First-principles data

BEEF-vdW predicts that Hf₂SrBaO₆ (R3m, rhombohedral) (remark: doubtful) has a harmonic average of the effective mass of holes over crystal directions of 1.318 mₑ.